DFT results

r2SCAN predicts that spinel CuRh2S4 has a unit cell volume of 942.5 Å³, a number of formula units Z of 8 and a volume per atom of 16.83 Å³.
r²SCAN+rVV10 gives Zr2TiS6 in P-31m, no. 162 a cell volume V of 195.1 Å³, a number of formula units Z of 1 and a volume per atom of 21.68 Å³.
r2SCAN gives CaRhAs in Pnma, no. 62 a conventional cell volume (Z = 4) of 224.8 Å³.
PBEsol predicts that HfRuTiN3 in Imm2, no. 44 has a volume of the unit cell (12 atoms) of 127.7 Å³ and a volume per atom of 10.64 Å³.
r2SCAN gives CaNi3Cu2 in P6/mmm, no. 191 a volume of the conventional unit cell (6 atoms) of 82.38 Å³ and a volume per atom of 13.73 Å³.
r2SCAN predicts that PtZn3 in I4/mmm, no. 139 has a unit cell volume of 111.4 Å³, a number of formula units Z of 2 and a volume per atom of 13.93 Å³.
r²SCAN+rVV10 gives NiAs-type TiSb in P63/mmc, no. 194 a unit cell volume of 87.24 Å³, a number of atoms in the cell of 4 and a volume per atom of 21.81 Å³.
r2SCAN gives Y3Ag4Zn4 in Immm a cell volume of 444.2 Å³ and a number of atoms in the cell of 22.
r²SCAN+rVV10 predicts that AlHfTe in P4/nmm, no. 129 has a unit-cell volume of 129.9 Å³ and a number of atoms in the cell of 6.
r²SCAN+rVV10 predicts that LiBePO4 in P6422, no. 181 has a unit cell volume of 222.6 Å³ and a number of formula units Z of 3.
r2SCAN gives YCuAl in P-62m, no. 189 a unit cell volume of 171.2 Å³ and a number of formula units Z of 3.
PBEsol predicts that stannite Ag2ZnSiSe4 has a volume of the unit cell (Z = 2) of 376.4 Å³.
PET-OMat-S (machine-learned potential) gives Mg4Hf4Sb3As in Amm2, no. 38 a volume of the conventional unit cell of 541.4 Å³ and a number of formula units Z of 2.
MACE-MPA-0 (machine-learned potential) gives HfWN in P3m1, no. 156 a volume of the conventional unit cell (3 atoms) of 40.65 Å³ and a volume per atom of 13.55 Å³.
r²SCAN+rVV10 gives Pt2Sb3Te in Pc, no. 7 a unit-cell volume (Z = 2) of 277.7 Å³ and a volume per atom of 23.14 Å³.
r2SCAN gives TiFe2Pt9 in P4/mmm, no. 123 a conventional cell volume (Z = 1) of 177.4 Å³.